DFT results

compound; symmetry; method; result
monoclinic Pb2CdO2Cl2; #12; r2SCAN+rVV10 and r2SCAN; "dimensionless Fröhlich coupling strength for electrons 2.34; electron polaron binding energy 77 meV; polaron effective mass m*p (electron) 0.82 mₑ; hole Fröhlich parameter αh 3.97; hole-polaron binding energy Eb 132 meV; polaron effective mass mp* (holes) 3.6 mₑ"
orthorhombic CsBeF3; #62; r2SCAN; "dimensionless Fröhlich coupling strength for electrons 5.02; electron polaron binding energy 174 meV; polaron effective mass m*p (electron) 2.1 mₑ; effective LO phonon energy ħω_LO 32 meV"
cubic YOF; #216; r2SCAN; "dimensionless Fröhlich coupling strength for electrons 4.63; electron polaron binding energy 337 meV; polaron effective mass m*p (electron) 6.9 mₑ; effective LO phonon energy ħω_LO 68 meV"
cubic Co4SnS8; #216; r2SCAN; "dimensionless Fröhlich coupling strength for electrons 0.049; electron polaron binding energy 1.6 meV; polaron effective mass m*p (electron) 0.36 mₑ; effective LO phonon energy ħω_LO 32 meV"